Simulation summary

| Formula | Symmetry | System | Theory | Remark | Result |
|---|---|---|---|---|---|
| monoclinic MnAgO<sub>2</sub> | C2/m, monoclinic | - | SCAN | not the ground state | magnetic moment per atom 1.00 μB/atom |
| epsilon-bismuth(III) oxide | - | - | r2SCAN | - | √⟨u²⟩ per Cartesian component for Bi at 298 K 0.104 Å; √⟨u²⟩ per Cartesian component for O at 298 K 0.121 Å |
| zincblende gallium(III) phosphide | F-43m, cubic | point defect V<sub>P</sub> | HSE06 | further charges may be stable | zero-phonon line (ZPL) for hole capture at q = 0 1.35 eV; lattice relaxation energy for hole capture by the 0 charge state 0.43 eV; mean phonon energy of the q → q + 1 hole-capture transition with q = 0 20 meV; lower-bound estimate of the Huang–Rhys parameter S for hole trapping in charge state 0 21.8; classical barrier ΔE<sub>b</sub> for non-radiative hole capture in the 0 charge state 0.48 eV; emission peak energy for radiative hole capture in charge state 0 0.91 eV |
| BaLaPt2Bi2 | P-3m1 | on the lattice of BaLaNi2Bi2 | r2SCAN | without LO-TO splitting | highest-frequency Γ mode without LO–TO splitting 170 cm-1 |
| CdHg4SeTe4 | R3m | +1.5% biaxial strain in the (11-20) plane | HSE12s | - | volume per atom 34.6 Å3/atom |
| Ag (111) on Li<sub>3</sub>PO<sub>4</sub> (110) (lithiophosphate structure) | - | - | r²SCAN+rVV10 | - | interfacial distance 2.52 Å |
| Ru3RhAl4 | P4/mmm | (110) surface, 4.2 Å film | r²SCAN+SOC | doubtful: it includes the strain energy of another functional's geometry | E<sub>surf</sub> 2.53 J/m² |
| K2LaCl5 | Pnma | - | r²SCAN+rVV10 | - | elastic constant C<sub>11</sub> 31.5 GPa; elastic constant C<sub>12</sub> 16.9 GPa; elastic constant C<sub>13</sub> 10.6 GPa; elastic constant C<sub>22</sub> 50.6 GPa; elastic constant C<sub>23</sub> 20.2 GPa; elastic constant C<sub>33</sub> 39.0 GPa |
| trigonal ZnAgYF<sub>6</sub> | P-31c, trigonal | mobile holes (h⁺) | HSE06 + spin-orbit coupling | The holes are so heavy that they may hop rather than move in bands, which the calculation assumes | 300 K Seebeck coefficient when doped to 1e+18 carriers per cubic centimeter 806 μV/K; 300 K Seebeck coefficient when doped to 1e+19 carriers per cubic centimeter 608 μV/K; 300 K Seebeck coefficient when doped to 1e+20 carriers per cubic centimeter 409 μV/K; 300 K Seebeck coefficient when doped to 1e+21 carriers per cubic centimeter 209 μV/K |
| orthorhombic Ga<sub>3</sub>LaGe | Cmcm, orthorhombic | - | r2SCAN | - | Im ε<sub>inter</sub> at ħω = 0.5 eV 86; Im ε<sub>inter</sub> at ħω = 0.75 eV 60; Im ε<sub>inter</sub> at ħω = 1 eV 58; Im ε<sub>inter</sub> at ħω = 1.25 eV 46; Im ε<sub>inter</sub> at ħω = 1.5 eV 38; Im ε<sub>inter</sub> at ħω = 2 eV 26 |
| rhombohedral GeBi<sub>2</sub>Se<sub>4</sub> | R-3m, rhombohedral | with +0.8% equibiaxial strain parallel to (0001) in the ordered crystal's frame | PBEsol | - | cell parameter a 3.890 Å; c 39.63 Å |
| tetragonal In<sub>2</sub>BaTe<sub>4</sub> | I422, tetragonal | - | r²SCAN+rVV10 | - | distance to the convex hull 12 meV atom⁻¹; cohesion energy 3.45 eV atom⁻¹; theoretical density 5.57 g/cm³; formation energy with SOC -0.943 eV atom⁻¹ |
| orthorhombic Al<sub>6</sub>Ru<sub>5</sub> | Immm, orthorhombic | - | r2SCAN | - | density of states at the Fermi level 0.62 per eV per atom |
| tetragonal NbAs (001) on tetragonal ZrO<sub>2</sub> (001) | - | - | r²SCAN+rVV10 | - | minimum interfacial distance 2.06 Å |
| anti-CdCl2-type diyttrium carbide | - | Ir as a dilute alloying solute | r²SCAN+rVV10 | it replaces C | solution energy E<sub>sol</sub> at solute saturation 1.66 eV; ΔV 14.1 Å³ per solute atom |
| CoGa<sub>3</sub>–CdS (0001) interface | - | - | r2SCAN | - | interfacial energy 0.27 J/m² |
| tetragonal NiNbTa | P4/nmm, tetragonal | - | r2SCAN | - | volume per atom 15.5 Å3/atom |
| hexagonal scandium monotelluride | P6<sub>3</sub>/mmc, hexagonal | (0001) in-plane biaxial strain of +0.8% | r2SCAN | - | lowest zone-centre optic mode frequency (negative when imaginary) 74.75 cm-1 |
| trigonal UGaTlBr<sub>6</sub> | P-31c, trigonal | - | r²SCAN+U | - | computed smallest valence-to-conduction band separation at the same k-point 1.20 eV; computed E<sub>g</sub>^SOC 0.94 eV |
| tetragonal NaLi<sub>3</sub>N<sub>4</sub>H<sub>8</sub> | I-4, tetragonal | - | r2SCAN | - | elastic constant C<sub>16</sub> -1.3 GPa |
| orthorhombic Al<sub>7</sub>Zn<sub>5</sub>La | Imm2, orthorhombic | - | r2SCAN | - | volume per atom 16.8 Å3/atom |
| O3-lithium iron(III) oxide | - | - | r²SCAN+U | - | magnetic moment per atom 0.00 μB/atom |
| tetragonal InAuSe<sub>2</sub> | I-42m, tetragonal | - | r²SCAN + spin-orbit coupling | - | a-axis Seebeck coefficient α<sub>a</sub> (undoped, T = 900 K) -803 μV/K; thermopower S (undoped, c direction, 900 K) -52 μV/K |
| monoclinic Mo<sub>2</sub>MnMgN<sub>4</sub> | P2/c, monoclinic | calculated at 600 K | r2SCAN | - | κ<sub>L</sub>,a 4.4 W/m·K; b-direction phonon thermal conductivity k<sub>ph</sub> 17 W/m·K; phonon thermal conductivity parallel to c 16 W/m·K |
| rhombohedral CoNaF<sub>6</sub> | R-3m, rhombohedral | - | r²SCAN + spin-orbit coupling | - | F orbital magnetic moment (spin quantization axis along c) 0.003 μB; orbital magnetic moment of cobalt with spins along the a axis 0.049 μB; orbital magnetic moment of fluorine with spins along the a axis 0.004 μB |
| Zr4Co3Al16 | P4/mmm | - | r2SCAN | - | minimum Co–Al interatomic distance 2.28 Å; shortest Al–Al bond length 2.57 Å; minimum Zr–Al interatomic distance 2.91 Å |
| Mo<sub>0.25</sub>W<sub>0.75</sub>S<sub>2</sub>/MoSeTe vdW heterojunction | - | - | r²SCAN+rVV10 with HSE06 band edges | this method failed a lab check: barrier for holes | valence-band edge of MoSeTe above that of Mo<sub>0.25</sub>W<sub>0.75</sub>S<sub>2</sub> 0.923 eV |
| rhombohedral AlZnAg<sub>2</sub>Y<sub>4</sub> | R-3m, rhombohedral | - | PET-OMat-S (machine-learned potential) | - | volume per atom 23.9 Å3/atom |
| triclinic Pb<sub>2</sub>Cu<sub>7</sub>As<sub>6</sub>O<sub>24</sub> | P-1, triclinic | - | r²SCAN+U | - | distance to the convex hull 0.0 meV atom⁻¹; theoretical density 5.77 g/cm³; formation energy with SOC -1.251 eV atom⁻¹ |
| AgNbS3 | Cmcm | holes | HSE06 + spin-orbit coupling | - | peak τ-scaled power factor σS²/τ at 600 K under the constraint abs(S) ≥ 100 μV K⁻¹ 10 ×10¹⁰ W/(m K² s); peak τ-scaled power factor σS²/τ at 900 K under the constraint abs(S) ≥ 100 μV K⁻¹ 22 ×10¹⁰ W/(m K² s) |
| hexagonal Ta<sub>4</sub>SrO<sub>11</sub> | P6<sub>3</sub>22, hexagonal | - | r²SCAN+U, scaled to measurement | - | r2SCAN+U-derived photon energy of Mn(II) emission 2.08 eV |
| triclinic Cu<sub>2</sub>FeO<sub>5</sub>B | P1, triclinic | - | r²SCAN+U | - | distance to the convex hull 30 meV atom⁻¹; theoretical density 5.11 g/cm³ |